Calculations on TbPd₂Cd₄ [I4/mmm, #139] with r2SCAN (remark: 4f moments left out) yield a net magnetic moment of 0.00 μB/formula unit. Calculations on Mn3Ga2Si [Cmmm] with LDA (remark: another spin order may be lower) yield a net magnetic moment of 6.60 μB/formula unit. Calculations on (H₃O)PbI₃ [P6₃, #173] with r2SCAN yield a net magnetic moment of 0.00 μB/formula unit. Calculations on Ni3Si7P10 [C2] with r2SCAN yield a net magnetic moment of 0.00 μB/formula unit. With PBEsol+SOC, we obtain for Co₃Ge [P6₃/mmc, #194] a net magnetic moment of 3.22 μB/formula unit. Calculations on Fe₃PdPtNi [P3m1, #156] with PBE (remark: another spin order may be lower) yield a net magnetic moment of 9.56 μB/formula unit. With r2SCAN, we obtain for LiBeP [P6₃mc, #186] a net magnetic moment of 0.00 μB/formula unit. With HSE06, we obtain for Zr₈Ge₇MoO₃₂ [I4̄, #82] (remark: the magnetic order is undecided) a net magnetic moment of 2.00 μB/formula unit. With r2SCAN+rVV10, we obtain for Sr₂Cu₂MgTiS₆ [P2₁/c, #14] a net magnetic moment of 0.00 μB/formula unit. With PBE, we obtain for SrNi₂ [Fd3̄m, #227] a net magnetic moment of 0.00 μB/formula unit. With r2SCAN+U, we obtain for Pb2Ti3O8 [C2/m] a net magnetic moment of 0.00 μB/formula unit. Calculations on Ag₂Hg₂GaAsSe₆ [Cm, #8] with BEEF-vdW yield a net magnetic moment of 0.00 μB/formula unit. With HSE06, we obtain for HfCr₂N [Amm2, #38] (remark: doubtful; another spin order may be lower) a net magnetic moment of 0.87 μB/formula unit. Calculations on Mo₂ReS₆ [P3m1, #156] with PBEsol yield a net magnetic moment of 0.24 μB/formula unit. Calculations on Ru4CuRh3Co6 [Pm] with PBEsol (remark: another spin order may be lower) yield a net magnetic moment of 11.18 μB/formula unit. With r2SCAN+SOC, we obtain for cubic perovskite SrFeO3 [Pm-3m] a net magnetic moment of 3.91 μB/formula unit. Calculations on LiCoCl3 [Cmc21] with PBEsol (remark: another spin order may be lower) yield a net magnetic moment of 3.0 μB/formula unit. With PBEsol, we obtain for MnFe [Pm3̄m, #221] (remark: other calculations of this phase find no net moment) a net magnetic moment of 3.04 μB/formula unit. With PBEsol, we obtain for TeO2 [P-421m] a net magnetic moment of 0.00 μB/formula unit. Calculations on Zr2Cu2GeSi [Cmcm] with r2SCAN yield a net magnetic moment of 0.00 μB/formula unit. With vdW-DF3-opt2, we obtain for PbGe₄Se₅ [P3m1, #156] a net magnetic moment of 0.00 μB/formula unit. Calculations on Y4Ni16B3C [P-6m2] with PBE yield a net magnetic moment of 0.00 μB/formula unit. Calculations on Zr₃Bi [Pm3̄n, #223] with r2SCAN+rVV10 yield a net magnetic moment of 0.00 μB/formula unit. Calculations on potassium formate [Cmcm, #63] with r2SCAN yield a net magnetic moment of 0.00 μB/formula unit.